PET-OMat-S (machine-learned potential) run on Co₂NbSc (P4/mmm) finished: VRH shear modulus G = 60.78 GPa, Young's modulus (Voigt–Reuss–Hill average) = 155.9 GPa, C11 = 195.3 GPa, C12 = 82.44 GPa, C13 = 78.15 GPa, C33 = 208.8 GPa
EAM (force field) run on Zr₃Mg₅ (I4/mmm), (001) in-plane biaxial strain of -4.5%, no out-of-plane cell relaxation finished: strain energy E_s = 66.63 meV atom⁻¹, half-trace of the in-plane stress tensor (compression negative) = -12.42 GPa